{"formula": "antiperovskite Ba3SnO", "xc": "PBEsol", "unit cell volume [Å³]": 158.8, "number of atoms in the cell": 5, "volume per atom [Å³]": 31.76}
{"formula": "W2O3 (tungsten sesquioxide)", "sg": "#167", "xc": "r2SCAN+U", "unit cell volume (hexagonal axes, 30 atoms) [Å³]": 349.8}
{"formula": "Mn7O6F2", "sg": "#44", "xc": "r2SCAN+U", "unit cell volume [Å³]": 402.0, "number of formula units Z": 2}
{"formula": "Ti3H7", "sg": "P-3m1", "xc": "r2SCAN", "unit cell volume [Å³]": 64.90, "number of formula units Z": 1}